Computed values

With SCAN+rVV10, we obtain for MgLa3O in Pm-3m a cell volume (5 atoms) of 132.0 Å³.

With r2SCAN meta-GGA, we obtain for lithium beryllium hydride (LiBeH3) in C2221, orthorhombic a cell volume of 186.0 Å³ and a number of atoms in the cell of 20.

Calculations on defect chalcopyrite zinc gallium sulfide with BLYP yield a cell volume (Z = 2) of 322.7 Å³.

Calculations on SnZrSe4 in I-4 with MS2 yield a cell volume of 393.0 Å³ and a number of formula units Z of 2.

With r2SCAN+rVV10, we obtain for calcium silver mercury nitride (Ca3AgHgN3) in I4mm, tetragonal a cell volume (Z = 2) of 269.8 Å³.

Calculations on the Y-Ru-Ga compound Y2RuGa in P4/mmm, tetragonal with r2SCAN+rVV10 yield a cell volume of 84.08 Å³ and a number of atoms in the cell of 4.

Calculations on aluminum lead zirconium oxide (Al2PbZrO6) in R3, rhombohedral with SevenNet-l3i5+D3(BJ) (machine-learned potential) yield a cell volume (hexagonal axes, 30 atoms) of 326.2 Å³.

Calculations on Sr2SnO4 in P21/m with HSE06 hybrid DFT yield a cell volume (14 atoms) of 252.7 Å³ and a volume per atom of 18.05 Å³.

With DFT-LDA, we obtain for the Sr-Cd-In-Sn compound SrCdIn2Sn in I4mm, tetragonal a cell volume of 270.3 Å³, a number of formula units Z of 2 and a volume per atom of 27.03 Å³.

With r2SCANh, we obtain for ilmenite cadmium metastannate a cell volume (hexagonal axes, 30 atoms) of 386.4 Å³.

With HSEsol, we obtain for lanthanum ruthenium zinc germanide (La2Ru4ZnGe3) in P-4m2, tetragonal a cell volume of 179.8 Å³ and a number of atoms in the cell of 10.

With r2SCAN+D3(BJ), we obtain for LiHF2 in R-3m a cell volume (hexagonal axes) of 99.74 Å³ and a number of formula units Z of 3.

Calculations on Ag4Br3Cl in Pm-3m with GFN1-xTB (tight binding) yield a cell volume (8 atoms) of 194.9 Å³ and a volume per atom of 24.37 Å³.

With MACE-MPA-0 (machine-learned potential), we obtain for the Mn-Ir compound MnIr3 in P63/mmc, hexagonal (remark: not the ground state) a cell volume of 111.8 Å³ and a number of formula units Z of 2.

Calculations on Rb3WO3F3 in R3 with HSE06 hybrid DFT yield a cell volume (hexagonal axes) of 585.3 Å³, a number of atoms in the cell of 30 and a volume per atom of 19.51 Å³.

With r2SCAN meta-GGA, we obtain for TiRh2Al3 in Pm a cell volume of 87.40 Å³ and a number of atoms in the cell of 6.

With DFT (PBEsol), we obtain for the Cr-Ag compound CrAg8 in I4/mmm, tetragonal a cell volume of 297.7 Å³, a number of atoms in the cell of 18 and a volume per atom of 16.54 Å³.

With AM05, we obtain for thallium tetrathiophosphate in Pnma, orthorhombic a cell volume of 885.1 Å³ and a number of formula units Z of 4.

Calculations on gallium aluminum phosphide (Ga3AlP4) in Pmm2, orthorhombic with DFT (PBEsol) yield a cell volume of 161.6 Å³ and a number of formula units Z of 1.

Calculations on CrBrCl2 in Cmcm, orthorhombic with r2SCAN meta-GGA yield a cell volume of 434.1 Å³ and a number of atoms in the cell of 16.

With r2SCAN meta-GGA, we obtain for titanium manganese nickel antimonide (Ti3Mn2NiSb3) in Imm2, orthorhombic a cell volume of 332.5 Å³, a number of atoms in the cell of 18 and a volume per atom of 18.47 Å³.

With HSE06 hybrid DFT, we obtain for LaNi2Pt2Ga6 in Amm2 a cell volume of 355.2 Å³ and a number of atoms in the cell of 22.

Calculations on CuP2TeO8 in P21/m, monoclinic with r2SCAN meta-GGA yield a cell volume of 303.8 Å³ and a number of atoms in the cell of 24.

With r2SCAN+rVV10, we obtain for 4H-stannic selenide a cell volume (Z = 2) of 157.9 Å³.